crystal  symmetry  case  functional  remark  result
orthorhombic KLaSi  Pnma  -  r²SCAN  -  formation energy from the elements -0.32 eV atom⁻¹
A15 Nb3Au (111)/zircon-type YVO4 (100) stack  -  -  r2SCAN+rVV10  this method failed a lab check: work of separation  work of interfacial separation 2.11 J m-2
Nb3GaSi5  P3121  (10-12) surface  r²SCAN  -  surface energy per unit area 2.26 J m-2
tetragonal CuAgAuZn  I-4m2  -  r²SCAN  -  resistivity × MFP, worst axis 7.99 ×10⁻¹⁶ Ω m²
orthorhombic SrCaPtAg  Amm2  -  r²SCAN  -  bulk modulus 48 GPa
orthorhombic La5Ti5O17  Pnnm  -  r²SCAN  -  net magnetization 0.008 T; spin polarization of the density of states at the Fermi level 7 %
Ti3Mn2Pt  P4/mmm  -  r²SCAN  -  reflectance (λ = 450 nm) 61 %; reflectance (λ = 550 nm) 59 %; reflectance (λ = 633 nm) 57 %; reflectance (λ = 650 nm) 57 %
triclinic C12H13CsO9  P-1  -  r2SCAN+rVV10  -  formation energy from the elements -0.68 eV atom⁻¹
orthorhombic AgNiSbS3  P2_12_12_1  -  r²SCAN  -  EFG Vzz (Sb) -26.7 ×10²¹ V/m²; asymmetry parameter of the electric field gradient at Sb 0.45; modulus of the antimony nuclear quadrupole coupling e²Qq/h 350 MHz; max. NQR freq. (Sb) 101 MHz
AgCuIn2Te2Se2  C2  (110) surface, ending in Te over In, from the bulk band edges  r2SCAN+rVV10  -  surface electron affinity 4.85 eV
LiBaBO3  P21/c  -  r²SCAN  -  rms displacement of B along the a axis at 298 K 0.087 Å; b-axis RMS displacement of B at 298 K 0.081 Å; 298 K rms displacement ⟨u_c²⟩^(1/2) of boron atoms 0.086 Å; rms displacement of O along the a axis at 298 K 0.116 Å; b-axis RMS displacement of O at 298 K 0.096 Å; 298 K rms displacement ⟨u_c²⟩^(1/2) of oxygen atoms 0.113 Å
orthorhombic Ag7Zn2Al2  Imm2  -  r²SCAN  -  average Ag Bader charge -0.41 e; average Zn Bader charge 0.24 e; average Al Bader charge 1.20 e
2H-AlN  -  (Ca_Al + V_N) complex  HSE  -  association energy (EF at the VBM, positive if bound) 1.70 eV; association energy (EF at midgap, positive if bound) 1.65 eV; association energy (EF at the CBM, positive if bound) 0.61 eV; association energy (neutral pair from neutral constituents, positive if bound) 4.86 eV
La5AlTe4  I4/m  -  HSE  -  calculated energy gap 0.00 eV
GaAlSeS  -  sheet  HSE06+D3  -  calculated smallest direct gap 3.487 eV
orthorhombic ZrNbWPd  Immm  uniaxial [010] strain of -2%  HSEsol  -  volume per atom 16.7 Å3/atom